CaYAl$_2$Si$_2$ (P$\bar{6}$m2) by r²SCAN → volume of the conventional unit cell 127.0 Å³, number of formula units Z 1, volume per atom 21.17 Å³
Sc$_4$P$_3$N (Pm$\bar{3}$m) by r²SCAN → volume of the conventional unit cell (8 atoms) 137.2 Å³, volume per atom 17.15 Å³
ZnTlP (P6$_3$/mmc) by r2SCAN+rVV10 → volume of the conventional unit cell (Z = 2) 138.1 Å³
Al$_6$PSb$_2$As$_3$ (Pm) by r²SCAN → volume of the conventional unit cell (Z = 1) 294.4 Å³
PdSiGe$_2$P$_2$ (P1) by HSE → volume of the conventional unit cell 215.7 Å³, number of formula units Z 2, volume per atom 17.97 Å³
NaNdTa$_2$O$_6$ (Fm$\bar{3}$m) by MACE-MPA-0 (machine-learned potential) → volume of the conventional unit cell 517.8 Å³, number of formula units Z 4
Pb$_2$Si$_7$C (R3m) by PET-OMat-S (machine-learned potential) → volume of the conventional unit cell (hexagonal axes, 30 atoms) 655.6 Å³
WAl$_2$B$_2$ (Imm2) by GGA-PBEsol → volume of the conventional unit cell 124.4 Å³, number of formula units Z 2, volume per atom 12.44 Å³